- NiAs-type PtSn (P63/mmc): r²SCAN volume of the unit cell (Z = 2) 81.16 Å³
- In4PSb2As (Pm): GGA-PBE conventional cell volume 253.7 Å³, number of formula units Z 1, volume per atom 31.71 Å³